DFT results

[DFT-PBEsol] HgCdSe2 (space group P3m1): unit cell volume = 114.6 Å³, number of atoms in the cell = 4
[r²SCAN+rVV10] monoclinic MnCuZnP2 (space group Pm, monoclinic): unit cell volume = 155.0 Å³, number of formula units Z = 2
[r²SCAN+D4] wurtzite AlSb (space group P63mc, hexagonal): unit cell volume (Z = 2) = 117.0 Å³, volume per atom = 29.25 Å³
[hybrid DFT (HSE06)] rhombohedral B4NP2As (space group R3m, rhombohedral): unit cell volume (hexagonal axes) = 256.0 Å³, number of atoms in the cell = 24, volume per atom = 10.67 Å³
[DFT-PBEsol] monoclinic Fe2Pd8Co (space group C2/m, monoclinic): unit cell volume (22 atoms) = 304.0 Å³
[DFT-PBE] NaNbO3 (space group R3c): unit cell volume (hexagonal axes, 30 atoms) = 371.0 Å³
[DFT (r2SCAN)] trigonal TaCo2P2 (space group P-3m1, trigonal): unit cell volume (5 atoms) = 64.79 Å³
[DFT-PBEsol] Ti3NbCo12 (space group Cmmm): unit cell volume (32 atoms) = 354.2 Å³
[DFT (r2SCAN)] beta-Mn-type Pd3Ag2S: unit cell volume (24 atoms) = 386.4 Å³, volume per atom = 16.10 Å³
[MACE-MPA-0 (machine-learned potential)] SnTiN2 (space group R-3m): unit cell volume (hexagonal axes, Z = 3) = 155.1 Å³
[rVV10] Ge2SSe3 (space group Pm): unit cell volume = 137.5 Å³, number of formula units Z = 1
[DFT-PBEsol] cubic K2AgRhF6 (space group Fm-3m, cubic): unit cell volume (40 atoms) = 628.8 Å³, volume per atom = 15.72 Å³
[DFT-PBE] cubic Ga4As3P (space group P-43m, cubic): unit cell volume = 184.0 Å³, number of formula units Z = 1, volume per atom = 23.00 Å³
[DFT (r2SCAN)] hexagonal BaCeN2 (space group P63/mmc, hexagonal): unit cell volume = 147.5 Å³, number of formula units Z = 2, volume per atom = 18.44 Å³
[WC] monoclinic MoNb7N8 (space group P2/m, monoclinic): unit cell volume = 169.3 Å³, number of atoms in the cell = 16
[MACE-MPA-0 (machine-learned potential)] In2Sc5N7 (space group I-4m2): unit cell volume = 423.0 Å³, number of formula units Z = 2, volume per atom = 15.11 Å³